Computed values

HSE run on Sc5Rh (space group C2/m) finished: volume of the unit cell (Z = 2) = 267.8 Å³
r²SCAN run on L12 FePd₃ finished: unit cell volume = 57.60 Å³, number of atoms in the cell = 4
GGA-PBEsol run on Rh₃Al₅ (space group Fmm2) finished: cell volume = 453.9 Å³, number of formula units Z = 4, volume per atom = 14.19 Å³
r²SCAN run on Sc2InSi (space group P21/m) finished: unit cell volume = 169.5 Å³, number of formula units Z = 2
rev-vdW-DF2 run on LiRh2Si (space group Fm-3m) finished: volume of the conventional unit cell (16 atoms) = 193.2 Å³
r²SCAN+rVV10 run on TiZn₄ (space group Imma) finished: unit cell volume (20 atoms) = 287.8 Å³
r²SCAN+rVV10 run on spinel zinc gallium oxide finished: cell volume (56 atoms) = 573.4 Å³
PET-MAD-S 1.6 (machine-learned potential) run on ordered Ge₀.₂Si₀.₈C (space group I4̄) finished: unit cell volume (20 atoms) = 213.1 Å³, volume per atom = 10.66 Å³
r²SCAN run on Sr2ScSbO6 (space group P21/c) finished: cell volume (20 atoms) = 260.6 Å³
GGA-PBEsol run on Au₄GeBi₂ (space group P2₁/m) finished: volume of the unit cell = 307.5 Å³, number of atoms in the cell = 14
r²SCAN run on LaRhGe₃ (space group I4mm) finished: conventional cell volume = 198.4 Å³, number of atoms in the cell = 10
r²SCAN run on La₂AuZn₄Ga₃ (space group P4̄m2) finished: volume of the unit cell = 197.6 Å³, number of atoms in the cell = 10